| Compound | Symmetry | Case | Functional | Result |
|---|---|---|---|---|
| GeTi | No. 63 | using the ZrGe cell parameters | WC | DOS near E_F (about ±0.2 eV) 0.776 states/eV per atom; ⟨v_F⟩ 2.461 10⁵ m/s |
| Fe₂NiPt₃ | No. 12 | - | DFT-PBEsol | DOS near E_F (about ±0.2 eV) 0.927 states/eV per atom; spin polarization near E_F -48.42 %; G_H 101.1 GPa; Young's modulus (Voigt–Reuss–Hill average) 264.8 GPa; maximum site-projected spin moment 3.018 μ_B; ν_H 0.310 |